orthorhombic LiYZrO4 [#26]
functional: DFT (r2SCAN)
unit cell volume (Z = 2): 182.8 Å³
volume per atom: 13.06 Å³

Co2CuAl [Fm-3m]
functional: r²SCAN-L
unit cell volume (Z = 4): 180.4 Å³

Cu2ZnSiTe2S2 [C2]
functional: DFT (r2SCAN)
unit cell volume: 353.1 Å³
number of formula units Z: 2
volume per atom: 22.07 Å³

V6O11 [P-1]
functional: r²SCAN+U
unit cell volume: 344.1 Å³
number of atoms in the cell: 34